Computed values

According to r2SCAN+rVV10, cubic K₁₂O₃SI₄ (space group Im3̄m, no. 229) has a nearest neighbours (K–O) of 2.50 Å, a nearest neighbours (K–S) of 2.92 Å and a nearest neighbours (K–I) of 3.83 Å. At the HSE06 level, K5HCl4 (space group Immm) shows a computed band gap of 4.82 eV. At the the study of adsorption in HSE06 (starting from r2SCAN's structures) level, the hexagonal Ti₂ON (0001) surface (space group P6₃/mmc, no. 194) shows an adsorption energy of H by HSE06 of -1.29 eV. According to r2SCAN with HSE06 band edges, Zr on Lu's site in Lu3AlO6 (space group Cmc21) (site 4a at 0 0.1 0, in the growth that favours it most) (remark: further charges may be stable) has a formation energy with Fermi level at valence band top (charge +1) of -3.92 eV, a formation energy with Fermi level at valence band top (charge -1) of 7.01 eV and a formation energy with Fermi level at valence band top (charge -2) of 12.94 eV. According to PET-OMAD-S (machine-learned potential), monoclinic Ag₂CdS₂ (space group P2₁/c, no. 14) has a bulk modulus of 67 GPa. At the r2SCAN with HSE06 band edges level, interstitial O (Oᵢ) in monoclinic Mg₅ZnO₆ (space group C2/m, no. 12) (remark: further charges may be stable) shows an emission width at 300 K (hole capture at charge -2) of 0.86 eV. At the HSE06+SOC level, electron transport in tetragonal LiReO₂F₄ (space group P4̄2₁m, no. 113) (remark: The electrons are so heavy that they may hop rather than move in bands, which the calculation assumes) shows a Seebeck coefficient at 300 K (doping 1e+18 per cm³) of -830 μV/K, a Seebeck coefficient at 300 K (doping 1e+19 per cm³) of -631 μV/K, a Seebeck coefficient at 300 K (doping 1e+20 per cm³) of -433 μV/K and a Seebeck coefficient at 300 K (doping 1e+21 per cm³) of -233 μV/K. According to r2SCAN, hexagonal La₃PdPt₂Pb₃ (space group P6̄2m, no. 189) has a field gradient Vzz (Pb) of 21.8 ×10²¹ V/m² and a field gradient's asymmetry (Pb) of 0.63. At the r2SCAN+rVV10 level, a-C-Si (6 at.% Si, balance C, density 2.103 g/cm³) (remark: a learned potential made the glass) shows a Young's modulus of 219.919 GPa, a mean coordination of 3.084, a mean bond length of 1.506 Å, a formation energy of 0.600 eV/atom and a pressure of -3.411 GPa. According to r2SCAN, a (010)-oriented surface of monoclinic lithium hexatitanate (Li₂Ti₆O₁₃) (space group C2/m, no. 12) (top layer Li₂Ti₆O₁₃, then Li₂Ti₆O₁₃) has an outer atoms move out from slab middle (Li) of 0.47 Å and an outer atoms move out from slab middle (Ti) of -0.09 Å. At the PBEsol+SOC level, hexagonal Y₂Cu₂Te (space group P6̄m2, no. 187) shows a plasma energy of 3.3 eV, a root mean square Fermi speed of 0.37 ×10⁶ m/s, a states of both spins at Fermi level of 0.69 per eV per atom, an electron phonon coupling lambda of 0.39, a transport electron phonon coupling of 0.42 and a phonon energy below which half of the transport coupling lies of 12 meV. According to r2SCAN, tetragonal Ti₄ZnIn₃ (space group P4/mmm, no. 123) has an energy of formation of -0.27 eV/atom. At the HSE06+SOC level, electron transport in monoclinic TlCu₃Se₂ (space group C2/m, no. 12) shows a highest power factor over relaxation time (with a coefficient of at least 100 microvolt per K, 300 K) of 9.5 ×10¹⁰ W/(m K² s). At the r2SCAN level, Zr2IrZn (space group P21/m) shows a computed band gap of 0.00 eV. At the r2SCAN+SOC level, mobile holes (h⁺) in orthorhombic Y₃GaO₆ (space group Cmc2₁, no. 36) shows a highest power factor over relaxation time (300 K) of 12 ×10¹⁰ W/(m K² s), a highest power factor over relaxation time (600 K) of 18 ×10¹⁰ W/(m K² s) and a highest power factor over relaxation time (900 K) of 23 ×10¹⁰ W/(m K² s). At the SevenNet-0 (machine-learned potential) level, monoclinic Rb₂HOBr (space group P2₁/m, no. 11) shows a volume of 27.9 Å³/atom. At the r2SCAN level, rhombohedral Ba₇In(BO₃)₆ (space group R3̄, no. 148) shows an electrons per atom (filled shells, Ba 5p) of 5.9, a band centre from the Fermi level (filled shells, Ba 5p) of -10.50 eV, an electrons per atom (filled shells, In 5s) of 0.6, a band centre from the Fermi level (filled shells, In 5s) of -6.02 eV, an electrons per atom (filled shells, In 5p) of 0.8 and a band centre from the Fermi level (filled shells, In 5p) of -4.43 eV. As measured, CaZrO3 (orthorhombic perovskite, Pnma) has a refractive index of 2.06 (at 589 nm, greatest principal value). According to HSE06+BSE, cubic perovskite calcium zirconate has a binding energy of the lowest direct exciton of 0.444 eV, an energy of the lowest bright exciton of 4.791 eV and a refractive index at 589 nm with excitons of 2.109. According to r2SCAN shifted to the HSE06 gap, monoclinic ScSbO₄ (space group P2₁/c, no. 14) has an onset of direct absorption at 1 per μm of 4.70 eV, a computed onset above band gap of 0.61 eV, an onset of direct absorption at 10 per μm of 5.55 eV, a direct absorption at 589 nm of 0.00 per μm and an efficiency of an ideal solar cell 0.5 μm thick by direct absorption of 0.0 %. At the HSE06 level, a random alloy of Cu2ZnSi0.75Sn0.25S4 (space group Pmn21) shows a computed band gap of 2.07 eV. At the r2SCAN+SOC level, electrons in BeAlB (space group F-43m) (remark: The undoped crystal's own electrons and holes change the coefficient by 10 μV/K or more up to 10¹⁹ per cm³ at 300 K, up to 10²⁰ at 600 K and up to 10²⁰ at 900 K, and the second set's often at heavier doping and lower temperature too. Those values, of which some even have their sign reversed, hang on the gap, and on giving electrons and holes the same relaxation time. r2SCAN can close a real gap. HSE06 gives these bands a gap of 0.24 eV) shows a Seebeck coefficient at 600 K (doping 1e+18 per cm³) of 19 μV/K, a Seebeck coefficient at 600 K (doping 1e+19 per cm³) of 5 μV/K, a Seebeck coefficient at 600 K (doping 1e+20 per cm³) of -88 μV/K and a Seebeck coefficient at 600 K (doping 1e+21 per cm³) of -48 μV/K. According to HSE06+SOC, electron transport in trigonal BaNbVO₆ (space group P3, no. 143) (remark: The electrons are so heavy that they may hop rather than move in bands, which the calculation assumes) has a Seebeck coefficient at 300 K (doping 1e+18 per cm³) of -788 μV/K, a Seebeck coefficient at 300 K (doping 1e+19 per cm³) of -590 μV/K, a Seebeck coefficient at 300 K (doping 1e+20 per cm³) of -392 μV/K and a Seebeck coefficient at 300 K (doping 1e+21 per cm³) of -198 μV/K. According to r2SCAN, YMg2Rh2 (space group P4/mbm) has a states at the Fermi level of 0.30 per eV per atom. According to HSE03+SOC, monoclinic Sr₃Ca₃CoCu₂Al₃ (space group Cm, no. 8) (at a pressure of 1 GPa) has a computed band gap of 0.00 eV.